Calculated properties

[r2SCAN+rVV10] GeWO5 (space group Pc), no spin: ΔHf = -2.03 eV atom⁻¹
[HSE06 + SOC] In0.1875Ga0.8125P/In0.125Al0.875As on GaAs(001): conduction-band offset (In0.125Al0.875As minus In0.1875Ga0.8125P) = -0.037 eV, valence-band offset (In0.1875Ga0.8125P minus In0.125Al0.875As) = 0.058 eV, calculated energy gap of In0.1875Ga0.8125P = 1.849 eV, calculated energy gap of In0.125Al0.875As = 1.869 eV
[r2SCAN+rVV10 with HSE06 band edges] I-42d ZnSnAs2(100) on Pnma LaAsTe(001): conduction-band offset (ZnSnAs2 minus LaAsTe) = 0.37 eV
[r2SCAN] BaCd4Ge3 (space group P4/mmm), (110) face: work function = 3.50 eV
[r2SCAN] MgNb4Pt5 (space group P4/mmm): unscreened Drude ħω_p = 5.43 eV, minimum unscreened plasma energy over polarizations = 3.83 eV, energy of the lowest-lying plasmon = 11.46 eV, plasmonic quality factor −ε1/ε2 at 633 nm = 0.33, solar energy absorption of an opaque layer = 35 %, fraction of daylight transmitted by a 10-nm-thick film = 18 %
[DD-RSH-CAM] Cd2TeSe (space group P-4m2), V_Te (remark: further charges may be stable): transition level ε(0/+2) measured from the VBM = 1.14 eV, transition level ε(0/+2) measured down from the CBM = 0.63 eV
[r2SCAN] CdZn4O5 (space group Cmc2_1): calculated direct gap Eg^dir = 0.36 eV
[r2SCAN+rVV10] Cr2Pd3Pt5 (space group Pm), ferromagnetic (001) sheets with alternating magnetization: net spin moment = 0.00 μ_B/atom
[revPBE] MnSn2 (space group I4/mcm) (remark: in its own antiferromagnetic order): net spin moment = 0.00 μ_B/atom
[r2SCAN] Sc4Ir7Ga6 (space group Im-3m): nearest-neighbour Ir–Ga distance = 2.51 Å, nearest-neighbour Sc–Ir distance = 2.88 Å
[r2SCAN] Ni2AuSe4 (space group P-1): real dielectric function ε1(633 nm) = -1.3, imaginary part of the dielectric function at 633 nm = 13
[r2SCAN] Li2NbO3 (space group C2/m): mean atomic volume = 9.5 Å³ per atom
[r2SCAN] Ba3MgSi2O8 (space group P-3): ΔHf = -3.22 eV atom⁻¹
[r2SCAN+U] PbFeP2O7 (space group P2_1/c): hole effective mass along [100] = 46 m₀
[r2SCAN] Ca2Pt3Ga (space group R-3m): ΔHf = -1.05 eV atom⁻¹
[r2SCAN+rVV10] Ba4Hf3S10 (space group I4/mmm): E(VB) − E(VB−1) = 0.00 eV
[r2SCAN+rVV10] Cs2(SeH)I (space group P2_1/m): electron effective mass m* = 0.45 m₀
[r2SCAN] SrCaBe4Al4N8 (space group P4/m): r2SCAN electronic dielectric constant = 4.82
[r2SCAN+rVV10] hexagonal Rb3Sb: ΔHf = -0.51 eV atom⁻¹
[LDA] Sc3Pt2Ga3 (space group P-62m), (10-10) face, slab thickness = 18.3 Å: density of states within about 0.2 eV of the Fermi energy = 0.595 states/eV per atom
[r2SCAN] Ni2ZrGa (space group P6_3/mmc): n(Ga 4p) per atom summed over filled states = 2.6, band center ε_4p − EF of occupied Ga states = -3.09 eV
[r2SCAN] SrAg2V4O12 (space group P4/nbm), Ag 3d core level, reference: silver, in space group 225: binding energy EB (E_VBM = 0) = 366.21 eV, core-level shift (CLS) = -2.09 eV, ΔBE (initial-state contribution) = -3.40 eV, final-state contribution to the core-level shift = 1.31 eV
[r2SCAN] La8Al (space group I4/mmm): DOS(EF) = 1.27 per eV per atom
[r2SCAN] NbSi2/InAlP2(110) Schottky contact: γ_int = 1.42 J m-2
[rVV10] TiS2 (space group C2/m), 2D slab, 2 monolayers: cleavage energy Ecl = 0.45 J m-2
[PET-MAD-S 1.6 (machine-learned potential)] Ca2HgSSe2 (space group Cmc2_1) (remark: without LO-TO splitting): ω_max(Γ) = 281 cm^-1
[r2SCAN] Se_Si at the C54-TiSi2(311)/Si(111) interface, areal density 0.43 × 10¹⁴ cm⁻² (remark: an idealized interface; this method failed its lab check): change in n-type Schottky barrier height (doped − undoped) = -0.01 eV
[r2SCAN] Zr6AuGa (space group Pm-3) (remark: metallic, and in good metals electrons carry most of the heat): Wiedemann–Franz estimate of κe at T = 300 K = 13 W/m·K, Pugh's ratio B/G = 1.91, longitudinal elastic wave velocity (vl) = 4.85 km/s, transverse elastic wave velocity vt = 2.69 km/s, mean sound velocity vm = 3.00 km/s, Debye temp. = 325 K, minimum lattice thermal conductivity = 0.75 W/m·K
[r2SCAN] PtSi3P2 (space group P1): E above hull = 0.0 meV atom⁻¹, energy of cohesion = 4.87 eV atom⁻¹, ρ = 5.51 g/cc, ΔHf (incl. SOC) = -0.456 eV atom⁻¹
[HSE06] Lu2N (space group R-3m), on the lattice of Sc2N: lowest optical phonon frequency at Γ (imaginary shown as negative) = 122.7 cm^-1
[r2SCAN + SOC] BaSrMgTe3 (space group Pnma): r2SCAN-calculated gap including spin-orbit effects = 1.74 eV
[r2SCAN with HSE06 band edges] a-ZrO2 with a crystalline W3Mo overlayer, with 2 O/nm² at the interface (remark: a learned potential made the glass; doubtful): p-type Schottky barrier = 3.903 eV